Calculated properties

Task: estimate the r2SCAN+rVV10 result for trigonal BaMgZn2Br8 (P-3).
Answer: hole mass (in the ab plane) 1.8 m_e and hole mass (along c) 4.1 m_e